{"formula": "Co2Pt4Ni3", "sg": "C2/m", "xc": "BEEF-vdW", "theoretical band gap [eV]": 0.00}
{"formula": "AgMg2AlSe4(001)", "sg": "I-42m", "case": "terminated by a half-occupied layer of Mg over 2 Se, from the bulk band edges", "xc": "r²SCAN+rVV10", "surface ionization energy [eV]": 7.11}